Sc3CoAg2 (space group P4/mmm) | PBEsol+DMFT | γ: 14.880 mJ/(mol K²)
non-crystalline W48Zr38Al14 | DFT-r2SCAN (remark: a learned potential made the glass) | vibrational entropy at 300 K: 4.32 k_B per atom | zero-point vibrational energy (ZPVE): 29.5 meV atom⁻¹